First-principles data

Formula, Symmetry, Functional, Result
RbAgS4, P2_12_12_1, r²SCAN+rVV10, energy above the hull (EAH) 13 meV/atom; cohesive energy Ec 3.18 eV per atom; crystal density 3.54 g/cm³
InPSe2S2, P1, r²SCAN+rVV10, energy above the hull (EAH) 26 meV/atom; cohesive energy Ec 3.37 eV per atom; crystal density 3.93 g/cm³
LiSiH6I, P1, r²SCAN+rVV10, energy above the hull (EAH) 24 meV/atom; cohesive energy Ec 2.72 eV per atom; crystal density 1.88 g/cm³; ΔHf (incl. SOC) -0.279 eV per atom
KNaPtH6, P312, r²SCAN, energy above the hull (EAH) 77 meV/atom; cohesive energy Ec 2.78 eV per atom; crystal density 3.36 g/cm³; ΔHf (incl. SOC) -0.385 eV per atom
Sr4Ta2O9, P2_1/c, r²SCAN, energy above the hull (EAH) 0.0 meV/atom; cohesive energy Ec 6.52 eV per atom; crystal density 6.61 g/cm³; ΔHf (incl. SOC) -3.274 eV per atom
PtVO4, I41md, r²SCAN, energy above the hull (EAH) 37 meV/atom; cohesive energy Ec 5.27 eV per atom; crystal density 8.30 g/cm³; ΔHf (incl. SOC) -1.668 eV per atom
GeSbP, Pm, r²SCAN+rVV10, energy above the hull (EAH) 82 meV/atom; cohesive energy Ec 3.40 eV per atom; crystal density 4.90 g/cm³; ΔHf (incl. SOC) 0.070 eV per atom
BaMg2V2O8, R-3, r²SCAN, energy above the hull (EAH) 6 meV/atom; cohesive energy Ec 5.84 eV per atom; crystal density 4.15 g/cm³